Calculated properties

When the (001) face of Ga4Sr (space group I4/mmm, #139) (half a layer of Sr termination above Ga) is calculated with DFT-r2SCAN, the outward shift δz of outer Sr atoms with respect to mid-slab is -0.28 Å.
We ran DFT-r2SCAN on the (001) face of TbLiO2 (space group Pnma, #62) (Li termination above half a layer of O, O and Tb) and found that its outward shift δz of outer Li atoms with respect to mid-slab is -0.05 Å.
When the (100) surface of CsI4 (space group P21/c) (ending in half a plane of I over half a plane of I and I) is calculated with r2SCAN+rVV10, the outward shift δz of outer I atoms with respect to mid-slab is -0.02 Å.
We ran DFT-r2SCAN on the (110) face of SnB2S4 (space group P21/c, #14) (SnB termination above SnS) and found that its outward shift δz of outer B atoms with respect to mid-slab is -0.58 Å and its outward shift δz of outer Sn atoms with respect to mid-slab is 0.07 Å.
When the (0001) face of Ir3Y5 (space group P63/mcm, #193) (half a layer of Y termination above Y3Ir3) is calculated with DFT-r2SCAN, the outward shift δz of outer Y atoms with respect to mid-slab is 0.01 Å.
When the (010) face of Cu3Si (space group Pmmn, #59) (half a layer of Cu termination above CuSi) is calculated with DFT-r2SCAN, the outward shift δz of outer Cu atoms with respect to mid-slab is -0.21 Å.
When the (210) surface of PtAsP (space group P213) (ending in P over P and 2 Pt) is calculated with DFT-r2SCAN, the outward shift δz of outer P atoms with respect to mid-slab is -0.13 Å.
When the (110) face of SnNi4U (space group F-43m, #216) (half a layer of Ni termination above UNi2Sn) is calculated with DFT-r2SCAN, the outward shift δz of outer Ni atoms with respect to mid-slab is -0.54 Å.
When the (001) face of NbSi (space group Cmcm, #63) (NbSi termination above NbSi) is calculated with DFT-r2SCAN, the outward shift δz of outer Nb atoms with respect to mid-slab is -0.28 Å and the outward shift δz of outer Si atoms with respect to mid-slab is 0.18 Å.
When the (001) face of C5H10ErNO8 (space group P21, #4) (HO (out of CHO) termination above H, C (out of CHO) and H) is calculated with r2SCAN+rVV10, the outward shift δz of outer O atoms with respect to mid-slab is -0.41 Å and the outward shift δz of outer H atoms with respect to mid-slab is 0.56 Å.
When the (100) face of In2Zn5Ba3O11 (space group F-43m, #216) (half a layer of Zn termination above Ba) is calculated with DFT-r2SCAN, the outward shift δz of outer Zn atoms with respect to mid-slab is -0.64 Å.
We ran DFT-r2SCAN on the (010) surface of ErCd3 (space group Cmcm) (ending in Cd over Er) and found that its outward shift δz of outer Cd atoms with respect to mid-slab is -0.10 Å.
When the (102) surface of BiTeSe3 (space group P21/m) (ending in Te over BiSe) is calculated with r2SCAN+rVV10, the outward shift δz of outer Te atoms with respect to mid-slab is -0.85 Å.
We ran r2SCAN+rVV10 on the (10-11) surface of Ba2Zn2Bi2O (space group P63/mmc) (ending in half a plane of Ba over Bi) and found that its outward shift δz of outer Ba atoms with respect to mid-slab is 0.12 Å.
We ran DFT-r2SCAN on the (10-10) face of PbAgNd (space group P63mc, #186) (AgPb termination above 2 Nd) and found that its outward shift δz of outer Ag atoms with respect to mid-slab is -0.04 Å and its outward shift δz of outer Pb atoms with respect to mid-slab is 0.08 Å.
When the (0001) face of Ca2NBr (space group R-3m, #166) (half a layer of Br termination above Ca) is calculated with DFT-r2SCAN, the outward shift δz of outer Br atoms with respect to mid-slab is -0.16 Å.